Calculated properties

MACE-MPA-0 (machine-learned potential) gives monoclinic MgZnS2 [Cm] a volume of the conventional unit cell of 520.1 Å³ and a number of formula units Z of 6.